DFT results

Within r²SCAN+rVV10, Tl4Y3PuSe8 (R-3m) is found to have a largest sphere-integrated spin magnetic moment of 4.82 μB.
Pb2HgSnSe4 (P2/m) was studied in DFT (r2SCAN) (remark: without LO-TO splitting), where its highest-frequency Γ mode without LO–TO splitting equals 148 cm⁻¹.
FePd₁₂Cu₃ (P4/mmm, #123) was studied in DFT (r2SCAN), where its modulus of rigidity (G) equals 55.5 GPa, its Young modulus equals 151 GPa, its Poisson ratio (ν) equals 0.36, its crystal density equals 11.1 g/cm³, its K equals 179 GPa and its universal elastic anisotropy index equals 1.2.
Within DFT (r2SCAN), the TiN/InAlP₂ (110) contact is found to have an interfacial energy per unit area (γ_int) of 1.70 J m-2.
Al₄As₃Sb (R3m, #160) was studied in PET-MAD-S 1.6 (machine-learned potential), where its isotropic shear modulus μ (Hill approximation) equals 35.87 GPa, its VRH Young's modulus equals 90.43 GPa, its elastic constant C11 equals 115.6 GPa, its elastic constant C12 equals 39.14 GPa, its elastic constant C13 equals 31.84 GPa and its elastic constant C33 equals 129.8 GPa.
Within r²SCAN+rVV10, Tl₂MgSnSe₄ (I-42m, #121) (temperature: 300) is found to have a lattice thermal conductivity along [001] at 300 K obtained by solving the BTE with r2SCAN force constants of 0.95 W/m·K.
Y₂VCo₁₆ (R3m, #160) was studied in DFT (r2SCAN), where its calculated E_gap equals 0.00 eV.
Within HSE06+D3, C₇H₈N₄Te (P2₁, #4) (-2% biaxial strain in the (010) plane) (remark: doubtful) is found to have an average electron effective mass of 4.32 mₑ.
V_I in BiI₃ (P-31m, #162) was studied in r²SCAN+rVV10 with HSE06 band edges (remark: further charges may be stable), where its charge-state transition level (-1/+1) referenced to the VBM equals 1.63 eV and its charge-state transition level (-1/+1) under the CBM equals 1.25 eV.
Within DFT (r2SCAN), the 193Ir Mössbauer spectrum of CaRhIr (Imma) is found to have a δ_IS (Ir, rel. to Ir metal) of 1.67 mm/s.
Within r²SCAN+rVV10, the fcc Pt (100)/sillenite Bi₁₂SiO₂₀ (110) interface (remark: this method failed a lab check: work of separation) is found to have a work of separation of 1.48 J m-2.
Within r²SCAN+rVV10, C6H4N2O10Zn (C2/c) is found to have a ΔE(VB1–VB2) of 0.00 eV.
Within r²SCAN+rVV10, the cubic TaC (100)/rhombohedral BaNiF₆ (10-10) interface (remark: this method failed a lab check: work of separation) is found to have a work of separation of 2.54 J m-2.
Within DFT (r2SCAN), YAgAu (I4mm, #107) is found to have a mean ε2 over 800–2500 nm (interband only, no Drude term) of 11.
Pd2In2Sn (P-3m1) was studied in DFT (r2SCAN), where its intrinsic resistivity at 300 K equals 12.5 uOhm cm.
Within PET-OMAD-S (machine-learned potential), TaV₂Ga (P4/mmm, #123) is found to have a cell volume per atom of 14.5 Å³ per atom.